{"formula": "chalcopyrite MgSnAs2", "sg": "I-42d", "xc": "r²SCAN+rVV10", "lattice thermal conductivity along a at 300 K by the Boltzmann equation in r2SCAN [W/(m K)]": 12.90, "lattice thermal conductivity along b at 300 K by the Boltzmann equation in r2SCAN [W/(m K)]": 12.90, "lattice thermal conductivity along c at 300 K by the Boltzmann equation in r2SCAN [W/(m K)]": 13.43, "free path beyond which half of the heat is carried at 300 K by the Boltzmann equation in r2SCAN [nm]": 281.9, "mean lattice thermal conductivity with one isotope of each element at 300 K by the Boltzmann equation in r2SCAN [W/(m K)]": 13.33, "share of the heat-carrying phonons' scattering that is by four-phonon collisions at 300 K by the Boltzmann equation in r2SCAN [%]": 10.7}
{"formula": "trigonal potassium platinum carbide K2PtC2", "sg": "P-3m1, No. 164", "case": "600 K", "xc": "r2SCAN meta-GGA", "cubic forces at classical thermal displacements percent of harmonic": 24, "four phonon percent of heat carrying phonons scattering": 33, "tunnelling percent of conductivity": 5}
{"formula": "monoclinic Ac4SbSi2O8Br", "sg": "P21/m, No. 11", "xc": "r²SCAN+rVV10", "net moment [μB per atom]": 0.00}
{"formula": "monoclinic potassium lanthanum scandium selenide K3La2ScSe6", "sg": "C2/m, No. 12", "xc": "r²SCAN+rVV10", "mean Bader basin volume (K) [Å³]": 21.6, "mean Bader basin volume (La) [Å³]": 22.1, "mean Bader basin volume (Sc) [Å³]": 11.4, "mean Bader basin volume (Se) [Å³]": 39.5}